At the r²SCAN level, ScZrCuZn (F-43m, cubic) shows a spectral position of the reflectivity minimum of 460 nm and a reflectance R(λ_dip) of 38 %.

At the r2SCAN+SOC level, Sr2AlH7 (C2/c, monoclinic) shows a SOC-induced valence-band spin splitting of 0.00 meV, a k-linear spin-splitting coefficient of the valence band of 0.00 eV Å, a conduction-band spin splitting Δc of 0.00 meV and a conduction-band spin-splitting constant α of 0.00 eV Å.

At the r²SCAN level, Ca2HfO4 (Pbca, orthorhombic) (remark: without LO-TO splitting) shows a top zone-centre optical mode of 758 cm^-1.

At the r2SCAN+rVV10 level, La2SiO4I2 (P-1, triclinic) shows a cell volume per atom of 22 Å3/atom.

At the GW (G0W0 from r2SCAN) level, Pt2SnS6 (C2/m, monoclinic) shows a calculated energy band gap of 2.0 eV.

According to HSE, CaMn2O4-type Mn3O4 has an electronic contribution to the dielectric constant of 5.70, a refraction index of 2.39, a n_max − n_min of 0.155, a reflectivity below the band gap of 0.168 and a high-frequency polarizability α∞ of 10.4 Å³ per formula unit. In experiments on Mn3O4 (I41/amd), the refractive index is 2.46. In experiments on Mn3O4 (hausmannite, I41/amd), the size of the birefringence is 0.31 (at 589 nm, uniaxial negative).

According to SCAN+rVV10, Sn incorporated on the Si sublattice in cubic inverse perovskite Ca3SiO (sublattice concentration 1/7) has a calculated energy separation between the highest filled and lowest empty states of 0.143 eV.

According to r²SCAN, Sr4GaTaO8 (Cmmm, orthorhombic) has a frequency of the highest phonon mode of 852 cm^-1, an average phonon wavenumber of 293 cm^-1, a ΘD from the first moment of the phonon DOS of 562 K, a maximum phonon gap width Δω_max of 38 cm^-1, a ZPVE of 54.5 meV per atom and a specific isochoric heat capacity cv at T = 298 K of 0.395 J/(g K).